| compound | space group | functional | conventional cell volume [Å³] | number of atoms in the cell |
|---|---|---|---|---|
| Se3Cl2 | P2_1/c | r2SCAN+D3(BJ) | 523.6 | 20 |